Simulation summary

When ZrCoH3 (0 1 0) (Cmcm, orthorhombic) (slab: large) is calculated with r²SCAN, the adsorption energy of H by r2SCAN is 0.02 eV. We ran r²SCAN on BaPd5 (10-10) (P6/mmm, hexagonal) and found that its adsorption energy of H by r2SCAN is -0.60 eV, its adsorption energy of O by r2SCAN is 0.04 eV and its adsorption energy of H less that of O by r2SCAN is -0.63 eV.